We ran DFT (r2SCAN) on YZn3Ga (I4mm) and found that its C11 is 162 GPa, its C12 is 32.3 GPa, its C13 is 65.1 GPa, its C33 is 135 GPa, its C44 is 52.8 GPa and its C66 is 45.4 GPa.

We ran DFT (r2SCAN) on MgTi5S10 (P-1) and found that its C24 is 9.2 GPa, its C25 is -1.3 GPa, its C26 is 0.2 GPa, its C34 is 29.8 GPa, its C35 is 2.1 GPa and its C36 is -1.1 GPa.

We ran DFT (r2SCAN) on Nb3CAs (Cmcm) and found that its C44 is 46.4 GPa, its C55 is 122 GPa and its C66 is 142 GPa.

When ordered Ta0.5Nb2.5W2 (P4/mmm) is calculated with DFT (r2SCAN), the C11 is 345 GPa, the C12 is 172 GPa, the C13 is 172 GPa, the C33 is 335 GPa, the C44 is 47.2 GPa and the C66 is 47.5 GPa.

We ran DFT (r2SCAN) on Sr8Mn2PtN8 (C2/m) and found that its C44 is 34.4 GPa, its C55 is 35.2 GPa, its C66 is 30.1 GPa, its C15 is 5.4 GPa, its C25 is -1.8 GPa and its C35 is -2.4 GPa.

When Cs2Se2O5 (Cm) is calculated with r2SCAN+rVV10, the C46 is 3.8 GPa.

We ran DFT (r2SCAN) on Y3Ni2Ge4 (C2/m) and found that its C44 is 54.9 GPa, its C55 is 49.8 GPa, its C66 is 82.9 GPa, its C15 is 2.1 GPa, its C25 is 9.1 GPa and its C35 is -12.8 GPa.

We ran r2SCAN+rVV10 on C2H3KN8O2 (P-1) and found that its C11 is 37.8 GPa, its C12 is 25.3 GPa, its C13 is 22.4 GPa, its C22 is 37.2 GPa, its C23 is 11.5 GPa and its C33 is 87.2 GPa.

We ran DFT (r2SCAN) on Y6GeTe2S3 (C2/m) and found that its C11 is 129 GPa, its C12 is 39.1 GPa, its C13 is 57.2 GPa, its C22 is 130 GPa, its C23 is 55.8 GPa and its C33 is 127 GPa.

When β-osmium tetraphosphide is calculated with DFT (r2SCAN), the C45 is 34.6 GPa, the C46 is 5.5 GPa and the C56 is -2.3 GPa.

We ran DFT (r2SCAN) on ErIr2Si2 (I4/mmm) and found that its C11 is 339 GPa, its C12 is 152 GPa, its C13 is 110 GPa, its C33 is 333 GPa, its C44 is 106 GPa and its C66 is 157 GPa.

We ran DFT (r2SCAN) on CaCu2Ga (R-3m) and found that its C11 is 170 GPa, its C12 is 56.9 GPa, its C13 is 17.7 GPa, its C33 is 91.8 GPa, its C44 is 15.5 GPa and its C14 is 2.7 GPa.

When GdBi2O4Cl (P4/mmm) is calculated with DFT (r2SCAN), the C11 is 175 GPa, the C12 is 91.9 GPa, the C13 is 31.3 GPa, the C33 is 89.1 GPa, the C44 is 20.7 GPa and the C66 is 86.1 GPa.

We ran DFT (r2SCAN) on Nb3BP (Cmcm) and found that its C11 is 366 GPa, its C12 is 151 GPa, its C13 is 131 GPa, its C22 is 255 GPa, its C23 is 170 GPa and its C33 is 395 GPa.

We ran DFT (r2SCAN) on perovskite sodium antimonate and found that its C44 is 90.1 GPa, its C55 is 135 GPa and its C66 is 98.6 GPa.

When ScZr5 (Cm) is calculated with DFT (r2SCAN), the C44 is 47.5 GPa, the C55 is 45.7 GPa, the C66 is 41.6 GPa, the C15 is -3.7 GPa, the C25 is -1.7 GPa and the C35 is 2.9 GPa.

When LaPd2Al (R-3m) is calculated with DFT (r2SCAN), the C11 is 150 GPa, the C12 is 71.0 GPa, the C13 is 66.8 GPa, the C33 is 111 GPa, the C44 is 23.8 GPa and the C14 is -4.8 GPa.

When MgNb2Rh3Bi3 (Cc) is calculated with DFT (r2SCAN), the C46 is -1.4 GPa.

We ran DFT (r2SCAN) on orthorhombic silver(II) fluoride and found that its C44 is 10.5 GPa, its C55 is 21.0 GPa and its C66 is 48.9 GPa.

We ran DFT (r2SCAN) on Ba2AlTaO6 (barium aluminum tantalate) (Fm-3m) and found that its C11 is 270 GPa, its C12 is 133 GPa and its C44 is 141 GPa.

When CuInHfSe3 (P21/m) is calculated with DFT (r2SCAN), the C44 is 25.0 GPa, the C55 is 16.9 GPa, the C66 is 15.6 GPa, the C15 is 0.4 GPa, the C25 is -0.5 GPa and the C35 is 19.4 GPa.

When ThGa (Pnma) is calculated with DFT (r2SCAN), the C44 is 38.9 GPa, the C55 is 41.1 GPa and the C66 is 71.4 GPa.

When HfRh4Al3 (R-3m) is calculated with DFT (r2SCAN), the C11 is 305 GPa, the C12 is 165 GPa, the C13 is 149 GPa, the C33 is 322 GPa, the C44 is 46.7 GPa and the C14 is -40.2 GPa.

We ran DFT (r2SCAN) on CaBe(PO4)F (P21/c) and found that its C11 is 129 GPa, its C12 is 56.1 GPa, its C13 is 51.1 GPa, its C22 is 192 GPa, its C23 is 69.2 GPa and its C33 is 218 GPa.